Simulation summary

orthorhombic Ca4MgS5 (space group Immm) | DFT (PBEsol) | unit cell volume 428.6 Å³ | number of formula units Z 2
hexagonal Ti3N (space group P6322) | r2SCAN+SOC | unit cell volume 110.2 Å³ | number of atoms in the cell 8
orthorhombic Ga3AlP2As2 (space group Cmm2) | DFT (PBEsol) | volume of the conventional unit cell 343.0 Å³ | number of formula units Z 2 | volume per atom 21.44 Å³
rhombohedral InGa6P7 (space group R3m) | r2SCAN+D3(BJ)-ATM | cell volume V (hexagonal axes, Z = 3) 873.0 Å³
FrCs3Pt2H4 (space group Amm2) | DFT (PBEsol) | cell volume 503.3 Å³ | number of formula units Z 2
cubic Mg2NiCu (space group Fm-3m) | MS2 | cell volume (16 atoms) 228.6 Å³ | volume per atom 14.29 Å³
cubic Ba2CdSeO6 (space group Fm-3m) | HSEsol | unit cell volume 528.4 Å³ | number of atoms in the cell 40
orthorhombic B5N4P (space group Imm2) | GFN1-xTB (tight binding) | cell volume V 140.1 Å³ | number of atoms in the cell 20 | volume per atom 7.005 Å³